First-principles data

SevenNet-0 (machine-learned potential) predicts that Zn2Hg2SeTe3 (Pm) has a unit cell volume of 252.5 Å³, a number of formula units Z of 1 and a volume per atom of 31.56 Å³.
vdW-DF2 gives Ni2NbSn (Fm-3m) a unit cell volume of 256.6 Å³ and a number of atoms in the cell of 16.
r²SCAN predicts that intermetallic YZn₂GaAl (Imm2) has a volume of the unit cell (10 atoms) of 180.0 Å³.
revTPSS gives CaTi2N3 (P-3m1) a cell volume (Z = 1) of 64.56 Å³.
SevenNet-0 (machine-learned potential) gives Nb₂FeCoNi₂GaAl (Pmm2) a unit cell volume of 106.4 Å³ and a number of atoms in the cell of 8.
r²SCAN predicts that Ti₈Ta₃C₁₁ (titanium tantalum carbide) (I4/mmm) has a unit cell volume of 459.8 Å³, a number of formula units Z of 2 and a volume per atom of 10.45 Å³.
r²SCAN predicts that stannous sulfate (Pnma) has a volume of the conventional unit cell of 356.2 Å³ and a number of atoms in the cell of 24.
mBEEF predicts that intermetallic TaNi (Pm3̄m) has a unit cell volume (Z = 1) of 27.73 Å³.
r²SCAN gives Fe₂RhSi (iron rhodium silicide) (F4̄3m) a volume of the conventional unit cell (Z = 4) of 192.0 Å³.
r²SCAN predicts that Co4ZnAl3 (P4/mmm) has a cell volume V (Z = 1) of 90.20 Å³ and a volume per atom of 11.28 Å³.
r²SCAN predicts that intermetallic Pt₂NiCu₉ (P4/mmm) has a unit cell volume of 145.8 Å³, a number of atoms in the cell of 12 and a volume per atom of 12.15 Å³.
LDA predicts that B2 ruthenium aluminide has a unit cell volume (Z = 1) of 25.83 Å³.
r²SCAN predicts that Al3PAs2 (P3m1) has a conventional cell volume (Z = 1) of 132.3 Å³ and a volume per atom of 22.04 Å³.
r²SCAN gives intermetallic ScMnRh₂ (Fm3̄m) a cell volume V of 243.4 Å³, a number of formula units Z of 4 and a volume per atom of 15.21 Å³.
r²SCAN predicts that CaTaP₂ (calcium tantalum phosphide) (R3̄m) has a cell volume (hexagonal axes) of 230.7 Å³, a number of formula units Z of 3 and a volume per atom of 19.23 Å³.
PBEsol gives NaLuO₂ (sodium lutetium oxide) (I4₁/amd) a cell volume of 203.0 Å³ and a number of atoms in the cell of 16.